Simulation summary

Formula, Space group, System, Theory, VBM depth below vacuum [eV]
ZnBeSe2 (0 1 0) surface, Pmc21, -, r2SCAN meta-GGA, 5.69
rosiaite-type MnSb2O6 (10-11) surface, -, "O-terminated, with O and Sb beneath, from the bulk band edges", r²SCAN+U, 7.27
BaAgVTe3 (0 1 0) surface, P21/m, film 8.5 angstroms in thickness, GGA-PBEsol, 3.86
MgHfO3 (11-20) surface, R3c, -, r2SCAN meta-GGA, 6.81